DFT results

Compound  Space group  Functional  CIE 1976 lightness  CIE 1976 a* coordinate  CIELAB b*  CIELAB chroma C*
hexagonal Al2Hf6Ni  P-62m  r²SCAN  78  -1  0.00  1
tetragonal Hg4KNa2  I4/mmm  r²SCAN  57  42  -13  44
monoclinic LaS4Sc2Y  P2/m  r²SCAN  80  3  43  43
orthorhombic AuBa2Ge3  Fmmm  r²SCAN  72  0.00  4  4
ZrIrPdZn  I-4m2  r²SCAN  77  2  -2  2
tetragonal Cu3Ga4InSr2  P-4m2  r²SCAN  83  -2  14  14
tetragonal LaSbSc  P4/nmm  r2SCAN+rVV10  66  5  -2  6
NaRe2O2F6  C2/m  r²SCAN  68  0.00  -2  2
tetragonal B2Ru5Sc2V  P4/mbm  r²SCAN  80  -1  1  1
YIrPO  P4/nmm  r²SCAN  64  0.00  -7  7
hexagonal Ag3Mg  P63/mmc  r²SCAN  96  0.00  2  2
monoclinic RuSrZn3  C2/m  r²SCAN  76  0.00  1  1
Sr2Cu3Si5  Ibam  r²SCAN  76  0.00  1  1
tetragonal Al2La2Y  P4/mbm  r²SCAN  76  -2  -4  4
Sc2ZrAl5  I4/mmm  r²SCAN  82  0.00  6  6
monoclinic MoRuV3  C2/m  r²SCAN  82  1  0.00  1